r²SCAN gives Ru<sub>5</sub>Ir<sub>4</sub> (space group I4/mmm) a Wulff shape elongation of 1.03, a Wulff shape flatness of 1, an area-weighted mean surface energy from the Wulff construction of 2.81 J/m², a formation energy at a particle size of 5 nm of 0.305 eV per atom and a Wulff shape sphericity Ψ of 0.92.
rVV10 predicts that ZrSn<sub>2</sub>Se<sub>6</sub> (space group R-3) has a lowest zone-centre optic mode frequency (negative when imaginary) of -26.33 cm⁻¹.
r²SCAN gives KSi<sub>2</sub>N<sub>3</sub> (space group Cmc2<sub>1</sub>) a m<sub>e</sub>* along a of 0.47 mₑ, an effective electron mass in the c direction of 0.78 mₑ and a m<sub>e</sub>* along b of 0.98 mₑ.
r2SCAN+rVV10 with HSE06 band edges gives the Ag<sub>2</sub>BaGeS<sub>4</sub>(001)/SiO<sub>2</sub>(001) [I-42d] heterojunction a valence band offset of Ag<sub>2</sub>BaGeS<sub>4</sub> with respect to SiO<sub>2</sub> of 3.88 eV and a conduction band offset of Ag<sub>2</sub>BaGeS<sub>4</sub> with respect to SiO<sub>2</sub> of -2.32 eV.
r²SCAN predicts that Mg2ZnO3 (space group P-3m1) has a F<sub>vib</sub> including zero-point energy at 50 K of 66 meV atom⁻¹, a F<sub>vib</sub> including zero-point energy at 100 K of 66 meV atom⁻¹, a F<sub>vib</sub> including zero-point energy at 200 K of 59 meV atom⁻¹, a F<sub>vib</sub> including zero-point energy at 298 K of 46 meV atom⁻¹, a F<sub>vib</sub> including zero-point energy at 600 K of -32 meV atom⁻¹ and a F<sub>vib</sub> including zero-point energy at 1000 K of -191 meV atom⁻¹.
r²SCAN predicts that Ba<sub>2</sub>HgF<sub>8</sub> (space group Immm) has a per-atom electron population of the occupied Ba(5p) states of 5.9, an occupied Ba 5p band centre relative to E<sub>F</sub> of -9.04 eV, a per-atom electron population of the occupied Hg(5d) states of 9.3, an occupied Hg 5d band centre relative to E<sub>F</sub> of -6.08 eV, a per-atom electron population of the occupied F(2p) states of 5.7 and an occupied F 2p band centre relative to E<sub>F</sub> of -2.18 eV.
r²SCAN predicts that Ba<sub>4</sub>GaSn (space group P-1) has a total spin moment M<sub>spin</sub> with spin–orbit coupling (SOC) of 0.91 μB per formula unit.
r²SCAN gives dilute zirconium substituting for tantalum (Zr<sub>Ta</sub>) in rock salt TaN (remark: with a chemical potential of -0.6 eV for the replaced atom) a heat of solution with respect to the pure elemental solute of -2.64 eV.